{"compound": "LaRu", "space_group": "Pm-3m", "method": "PET-OMAD-S (machine-learned potential)", "conventional cell volume [Å³]": 42.28, "number of formula units Z": 1}
{"compound": "CuNi4Zr", "space_group": "No. 216", "method": "PBEsol", "conventional cell volume (24 atoms) [Å³]": 292.4}
{"compound": "Hf4NH5", "space_group": "R3m", "method": "r²SCAN", "unit cell volume (hexagonal axes, 30 atoms) [Å³]": 298.2}
{"compound": "Li2CaCoO4", "space_group": "I-42m", "method": "r²SCAN", "conventional cell volume [Å³]": 173.3, "number of formula units Z": 2}